Simulation summary

## ScPt2Cu [Fm-3m, No. 225]
r2SCAN results
cell volume: 245.9 Å³
number of formula units Z: 4

## NbMoNi4Al2 [P4/mmm, No. 123]
LAK results
unit cell volume (8 atoms): 107.1 Å³

## Rh4Co [R-3m, No. 166]
r2SCAN results
remark: doubtful
cell volume (hexagonal axes): 199.3 Å³
number of atoms in the cell: 15

## Ni2MnFe [P4/mmm, No. 123]
PBE results
unit-cell volume (4 atoms): 47.36 Å³

## Ba2SrMoO6 [Fm-3m, No. 225]
r2SCAN results
volume of the unit cell (40 atoms): 637.7 Å³
volume per atom: 15.94 Å³

## IrTcCl6 [P-31m, No. 162]
r2SCAN+rVV10 results
cell volume V (8 atoms): 188.6 Å³

## Ba4Mg3Al [P4/mmm, No. 123]
HSE06 results
cell volume V (Z = 1): 322.9 Å³
volume per atom: 40.37 Å³

## BaGeZr2O6 [Pmm2, No. 25]
PBEsol results
conventional cell volume: 143.0 Å³
number of atoms in the cell: 10

## V2Pt [I4/mmm, No. 139]
PBEsol results
unit-cell volume: 82.26 Å³
number of formula units Z: 2

## Ni3Sc2S2 [R-3m, No. 166]
PBEsol results
conventional cell volume (hexagonal axes): 305.0 Å³
number of atoms in the cell: 21

## Ba2Mg [I4/mcm, No. 140]
MACE-MPA-0 (machine-learned potential) results
cell volume (Z = 4): 605.0 Å³

## ZrCoNiIn [F-43m]
HSE12s results
volume of the conventional unit cell: 254.9 Å³
number of atoms in the cell: 16

## LaGeNO2 [Pmma, No. 51]
PBEsol results
unit cell volume (Z = 2): 113.7 Å³

## Al4GeSiO10 [Amm2, No. 38]
rigid-ion Morse (force field) results
remark: doubtful: it relaxed to a cell whose proportions differ from the given one's by over 8%
unit cell volume: 307.1 Å³
number of formula units Z: 2
volume per atom: 9.598 Å³

## Cd2WC2 [Imm2]
PET-OMat-S (machine-learned potential) results
volume of the conventional unit cell (Z = 2): 191.4 Å³
volume per atom: 19.14 Å³

## Nb2VAu [P4/mmm]
PBEsol results
unit cell volume: 65.31 Å³
number of atoms in the cell: 4
volume per atom: 16.33 Å³

## SrCaN [C2/m]
optB86b-vdW results
cell volume V: 312.1 Å³
number of formula units Z: 4
volume per atom: 26.01 Å³

## CaCu [P21/m, No. 11]
r2SCAN results
unit cell volume: 471.8 Å³
number of atoms in the cell: 20

## Rb2NaSrCl5 [Cmc21, No. 36]
r2SCAN+rVV10 results
unit-cell volume (Z = 4): 1079 Å³
volume per atom: 29.98 Å³

## Ca3ScAlSb4 [P41, No. 76]
r2SCAN results
cell volume (Z = 4): 1057 Å³

## B20 CoSi [P213]
HISS results
unit-cell volume (8 atoms): 81.09 Å³

## FeCo5 [Cm, No. 8]
SevenNet-0 (machine-learned potential) results
unit cell volume (12 atoms): 132.2 Å³

## YSbS3 [P21/m, No. 11]
r2SCAN results
cell volume V: 233.4 Å³
number of atoms in the cell: 10
volume per atom: 23.34 Å³

## Co3Pt3Cu [Cm, No. 8]
PBEsol results
volume of the conventional unit cell: 179.0 Å³
number of formula units Z: 2
volume per atom: 12.78 Å³